Calculated properties

| formula | symmetry | system | experimental value | method | remark | theoretical band gap [eV] |
|---|---|---|---|---|---|---|
| FeYKCl6 | #149 | - | - | HSE06 | doubtful: the run may have ended in a false, metastable or unconverged electronic or spin state | 1.21 |
| perovskite CoKF3 | - | - | - | BLYP | - | 0.73 |
| ZnBiLiO4 | #74 | - | - | HSE06 | - | 1.96 |
| CdCs2Ge3Se8 | #19 | - | band gap = 2.49 eV (orthorhombic) | optB86b-vdW | - | 1.27 |
| 2H-NbS2 | P63/mmc | - | band gap = 0 eV (2H, a metal, no gap) | HSE06 | - | 0.53 |
| Mg2STe | #122 | - | - | RS-DDH | - | 3.69 |
| WTiMo2Te8 | Pmm2 | - | - | HSE06 | - | 0.00 |
| NdAsO4 | P21/c | start: r²SCAN | - | GW (G0W0 from r²SCAN) | 4f levels left out | 7.14 |
| Sr2NO6H3 | #189 | - | - | HSE06 | - | 4.74 |
| EuSrN4 | #5 | - | - | HSE06 | - | 0.00 |
| CdO | #225 | +2.4% biaxial strain in the (001) plane, other dimensions held | unstrained CdO (Fm-3m): optical gap = 2.5 eV (direct) | HISS | doubtful | 1.68 |
| CuKS(001) surface | #62 | 12.4 Å film | - | HSE06 | - | 2.34 |
| K2HfO3 | P63/mcm | - | - | G0W0 with spin-orbit coupling | - | 6.50 |
| Ga2Mg3O6 | #160 | on the lattice of Mg3In2O6 | - | GW (G0W0 from HSE06) | - | 3.63 |
| GaIn4AsSb4 | #44 | +2.4% biaxial strain in the (001) plane, other dimensions held | - | r²SCAN | - | 0.00 |
| Cm2Ni2Cu | #71 | - | - | r²SCAN | - | 0.00 |